Simulation summary

Formula, Symmetry, Case, Theory, Result, measured
rhombohedral ordered Zn0.5Hg0.5HfO3, R-3, 2/2 SL, PBEsol, volumetric mass density 9.729 g cm⁻³; average nearest-neighbor distance ⟨d_NN⟩ 2.041 Å; a 5.431 Å; unit-cell edge length c 28.82 Å; mean separation ⟨d⟩ between mercury and its 3 closest neighbors 2.187 Å; mean separation ⟨d⟩ between zinc and its 3 closest neighbors 1.960 Å, -
tetragonal CeRh4In3, P4/mmm, -, PBE, volumetric mass density 10.33 g cm⁻³; decomposition energy (negative if stable) -15 meV atom⁻¹; cohesive energy (E_coh) 4.80 eV/atom; electronic density of states at the Fermi level N(E_F) 0.96 per eV per atom, -
trigonal Ti3Ta6C7Br2, P3m1, spin-restricted, r2SCAN+rVV10, volumetric mass density 10.51 g cm⁻³; cohesive energy (E_coh) 7.67 eV/atom; electronic density of states at the Fermi level N(E_F) 0.30 per eV per atom, -
hexagonal WOs, P-6m2, -, PBE, volumetric mass density 20.42 g cm⁻³; cohesive energy (E_coh) 8.30 eV/atom; electronic density of states at the Fermi level N(E_F) 0.76 per eV per atom, -
Fe2O3, Pnma, -, r2SCAN+U, volumetric mass density 3.09 g cm⁻³; decomposition energy (negative if stable) 184 meV atom⁻¹, "Fe2O3 (hematite, R-3c): density 5.26 g/cm³ (specific gravity)"
Mn2FeSiO5, P-1, -, r2SCAN+U, volumetric mass density 4.58 g cm⁻³, -
monoclinic Rb4RaU3O12, Cm, spin-restricted, r2SCAN+rVV10, volumetric mass density 6.34 g cm⁻³; cohesive energy (E_coh) 5.85 eV/atom, -
orthorhombic K2Ni3Se4, Fmmm, spin-restricted, PBE, volumetric mass density 4.32 g cm⁻³; cohesive energy (E_coh) 3.58 eV/atom, -